Computed values

## BaSrTa2O7 in Immm
r2SCAN shifted to the HSE06 gap results
refractive index at 589 nm (along a): 2.05
refractive index at 589 nm (along b): 2.06
refractive index at 589 nm (along c): 2.08

## Sr2CrN3 in P-1, (001) surface, 12.1 Å film
r2SCAN meta-GGA results
surface electron affinity: 2.08 eV

## Sr₃Fe₂CmO₈ in Amm2, #38
r2SCAN+U results
electron density of states mass: 0.83 m_e
effective density of conduction states at 300 K: 1.9e+19 per cm³
distance to the next conduction band of its spin: 1.58 eV
hole mass: 4.4 m_e
hole density of states mass: 5.7 m_e
effective density of valence states at 300 K: 3.4e+20 per cm³

## LaMg₃Pd₂ in P6/mmm, #191
r2SCAN meta-GGA results
reflectance (450 nm): 52 %
reflectance (550 nm): 62 %
reflectance (633 nm): 67 %
reflectance (650 nm): 69 %

## Ta₅GaSn₂ in I4/mcm, #140
r2SCAN meta-GGA results
mean Bader basin volume (Ta): 17.1 Å³
mean Bader basin volume (Ga): 16.2 Å³
mean Bader basin volume (Sn): 21.4 Å³

## (1 1 0) Fe₂CoPt₃ surface in P2/m, #10, 9.2 Å thin film
DFT (PBEsol) results
work function: 4.98 eV

## SrSnO₃(001)/CdTe(110) heterostructure
r2SCAN+rVV10 with HSE06 band edges results
valence offset (film less substrate): -2.51 eV
conduction offset (film less substrate): -0.22 eV

## sodium orthogermanate in P1̄, #2, at T = 600 K
r2SCAN meta-GGA results
lattice thermal conductivity: 2.0 W/(m K)
isotopically pure lattice thermal conductivity: 2.0 W/(m K)
lattice thermal conductivity in 100 nm grains: 1.8 W/(m K)
lattice thermal diffusivity: 0.68 mm²/s
isochoric heat capacity: 2.91 MJ/(m³ K)
heat capacity weighted anharmonic linewidth percent of frequency: 7.0